Simulation summary

We ran DFT (r2SCAN) on Al14Cr (P42/mnm) and found that its 3d-projected electron count per Cr site in the occupied bands is 5.3, its band center ε_3d − EF of occupied Cr states is -2.15 eV, its 3p-projected electron count per Al site in the occupied bands is 2.1 and its band center ε_3p − EF of occupied Al states is -4.44 eV.
We ran DFT (r2SCAN) on Hg2Sr (Imma) and found that its 5d-projected electron count per Hg site in the occupied bands is 10 and its band center ε_5d − EF of occupied Hg states is -7.57 eV.
We ran DFT (r2SCAN) on Zr4IrGa (P4/mcc) and found that its 4d-projected electron count per Zr site in the occupied bands is 3.0, its band center ε_4d − EF of occupied Zr states is -1.57 eV, its 5d-projected electron count per Ir site in the occupied bands is 7.9, its band center ε_5d − EF of occupied Ir states is -3.41 eV, its 4s-projected electron count per Ga site in the occupied bands is 1.1 and its band center ε_4s − EF of occupied Ga states is -6.43 eV.
When CoMg23Y6 (Fm-3m) is calculated with DFT (r2SCAN), the 4d-projected electron count per Y site in the occupied bands is 2.5, the band center ε_4d − EF of occupied Y states is -1.27 eV, the 3d-projected electron count per Co site in the occupied bands is 7.9 and the band center ε_3d − EF of occupied Co states is -1.89 eV.